Computed values

Within r²SCAN+U, Co1 O6 Pt1 Ru1 (space group P-31c) is found to have a heat of formation of -0.94 eV atom⁻¹.
K1 Se2 Tl1 (space group I4/mcm) was studied in optB88-vdW, where its heat of formation equals -0.69 eV atom⁻¹.
Al1 Ga2 P1 Sb2 (space group I-4m2) was studied in r2SCAN, where its heat of formation equals 0.12 eV atom⁻¹.
Mo3 Rh1 (space group Pm-3n) was studied in optB88-vdW (remark: doubtful: it includes the strain energy of another functional's geometry), where its heat of formation equals 0.03 eV atom⁻¹.
Within r²SCAN+rVV10, C$_{8}$H$_{7}$Br$_{3}$N$_{2}$O$_{3}$ (space group P-1) is found to have a heat of formation of -0.28 eV atom⁻¹.
Within r2SCAN, Fe2RhPt5 (space group Pbam) is found to have a heat of formation of -0.28 eV atom⁻¹.
La4 O1 Sn2 (space group I4/mmm) was studied in r2SCAN, where its heat of formation equals -1.49 eV atom⁻¹.
Within r2SCAN, silver aluminate (AgAlO$_{2}$) (space group I-42d) is found to have a heat of formation of -2.10 eV atom⁻¹.